Calculated properties

Calculations on the calcium nickel zinc germanide Ca2Ni3ZnGe4 (space group P-4m2, no. 115) with r2SCAN yield a n(Ni 3d) per atom summed over filled states of 8.9, a centroid of the occupied Ni 3d PDOS (EF = 0) of -2.00 eV, a n(Zn 3d) per atom summed over filled states of 9.9, a centroid of the occupied Zn 3d PDOS (EF = 0) of -7.60 eV, a n(Ge 4s) per atom summed over filled states of 1.6 and a centroid of the occupied Ge 4s PDOS (EF = 0) of -8.88 eV.
Calculations on Ca6Si5N2 (space group Pmmn, no. 59) with r2SCAN yield a n(Si 3p) per atom summed over filled states of 3.3, a centroid of the occupied Si 3p PDOS (EF = 0) of -2.87 eV, a n(N 2p) per atom summed over filled states of 4.7 and a centroid of the occupied N 2p PDOS (EF = 0) of -3.67 eV.
Calculations on the magnesium zirconium rhodium germanide Mg2ZrRh4Ge (space group P4/mmm, no. 123) with r2SCAN yield a n(Zr 4d) per atom summed over filled states of 3.0, a centroid of the occupied Zr 4d PDOS (EF = 0) of -3.36 eV, a n(Rh 4d) per atom summed over filled states of 8.6, a centroid of the occupied Rh 4d PDOS (EF = 0) of -3.02 eV, a n(Ge 4s) per atom summed over filled states of 1.4 and a centroid of the occupied Ge 4s PDOS (EF = 0) of -10.04 eV.
Calculations on the yttrium silver germanide Y2Ag2Ge3 (space group Cmcm, no. 63) with r2SCAN yield a n(Ge 4p) per atom summed over filled states of 3.1 and a centroid of the occupied Ge 4p PDOS (EF = 0) of -3.52 eV.